Computed values

| formula | space group | functional | result |
|---|---|---|---|
| Pb2BiAuTe2S3 | Pmmn | r2SCAN+rVV10 | interband contribution to ε_2 at 0.5 eV 0.11; interband contribution to ε_2 at 0.75 eV 0.69; interband contribution to ε_2 at 1 eV 12; interband contribution to ε_2 at 1.25 eV 17; interband contribution to ε_2 at 1.5 eV 8.4; interband contribution to ε_2 at 2 eV 8.1 |
| Y6N3SeS2 | C2/m, No. 12 | r2SCAN meta-GGA | interband contribution to ε_2 at 3 eV 1.8; interband contribution to ε_2 at 5 eV 6.0 |